Simulation summary

tetragonal As2 Fe1 O4 in P4$_2$/mbc
functional: r2SCAN+U
formation energy relative to the convex hull: 0.0 meV atom⁻¹
theoretical density: 4.38 g/cc

rhombohedral Cd1 Mg2 O6 Pu1 in R3
functional: r2SCAN+U
formation energy relative to the convex hull: 88 meV atom⁻¹
theoretical density: 6.82 g/cc